At the PET-OMat-S (machine-learned potential) level, rhombohedral NaSbSe2 (R-3m) shows a volume of the conventional unit cell (hexagonal axes) of 317.6 Å³, a number of formula units Z of 3 and a volume per atom of 26.47 Å³.
According to r²SCAN+rVV10, monoclinic Zn2Sn2As3P (C2) has a volume of the conventional unit cell of 388.3 Å³, a number of formula units Z of 2 and a volume per atom of 24.27 Å³.
At the BLYP level, ZrB12 (Fm-3m) shows a volume of the conventional unit cell (Z = 4) of 413.4 Å³ and a volume per atom of 7.950 Å³.
At the SevenNet-l3i5 (machine-learned potential) level, rhombohedral CsLuCl2Br2 (R3m) shows a volume of the conventional unit cell (hexagonal axes) of 625.6 Å³ and a number of formula units Z of 3.
At the r²SCAN level, rhombohedral CoAlH6 (R-3) shows a volume of the conventional unit cell (hexagonal axes) of 163.9 Å³ and a number of atoms in the cell of 24.
At the r²SCAN level, Ti (Fm-3m) shows a volume of the conventional unit cell (4 atoms) of 69.44 Å³.
At the MACE-MPA-0 (machine-learned potential) level, monoclinic RbBiO2 (C2/c) shows a volume of the conventional unit cell of 372.6 Å³ and a number of formula units Z of 4.
According to PBEsol+D3(BJ), CsAuClF2 (C2/m) has a volume of the conventional unit cell (Z = 4) of 497.1 Å³ and a volume per atom of 24.85 Å³.